{"compound": "AlB2", "space_group": "P6/mmm", "method": "vdW-DF3-opt2", "unit-cell volume (3 atoms) [Å³]": 25.64, "volume per atom [Å³]": 8.547}
{"compound": "ScTcB2", "space_group": "Amm2", "method": "r2SCAN", "unit-cell volume (Z = 2) [Å³]": 87.44}